Computed values

TiMoCo6 (I4/mmm)
functional: SevenNet-0 (machine-learned potential)
cell volume V (Z = 2): 186.6 Å³

SnMg2S3 (P3m1)
functional: vdW-DF
cell volume V: 166.2 Å³
number of formula units Z: 1

AlTaO4 (aluminium tantalate) (Cmc21)
functional: DFT (PBE)
cell volume V: 294.0 Å³
number of formula units Z: 4
volume per atom: 12.25 Å³

1T-TiSe2 (P-3m1)
functional: PBE+D3(BJ)
cell volume V: 61.36 Å³
number of formula units Z: 1

Y2AuPd3 (P4mm)
functional: DFT (r2SCAN)
cell volume V (6 atoms): 117.2 Å³
volume per atom: 19.54 Å³

BaRh (R-3m)
functional: r2SCAN+rVV10
cell volume V (hexagonal axes, 12 atoms): 423.0 Å³

HfIrBe (P63/mmc)
functional: DFT (r2SCAN)
cell volume V (Z = 2): 89.10 Å³

HoScPd (Pnma)
functional: DFT (r2SCAN)
cell volume V (Z = 4): 269.0 Å³